With r²SCAN with HSE06 band edges, we obtain for a P interstitial (P<sub>i</sub>) in BaSi<sub>7</sub>P<sub>10</sub> in #1 (in the growth limit that most favours this defect) (remark: further charges may be stable) a formation energy with Fermi level at valence band top (charge +3) of -0.47 eV, a formation energy with Fermi level at valence band top (charge +2) of 0.14 eV, a formation energy with Fermi level at valence band top (charge +1) of 0.92 eV, a formation energy with Fermi level at valence band top (charge 0) of 2.27 eV and a formation energy with Fermi level at valence band top (charge -1) of 3.72 eV.
With r²SCAN+rVV10 with HSE06 band edges, we obtain for As on S's site in ZrS3 in Cmcm (site 8g at 0.2 0.91 0.25, in the growth that favours it most) a formation energy with Fermi level at valence band top (charge +3) of -0.02 eV, a formation energy with Fermi level at valence band top (charge +2) of 0.17 eV, a formation energy with Fermi level at valence band top (charge +1) of 0.52 eV, a formation energy with Fermi level at valence band top (charge 0) of 1.31 eV and a formation energy with Fermi level at valence band top (charge -1) of 2.52 eV.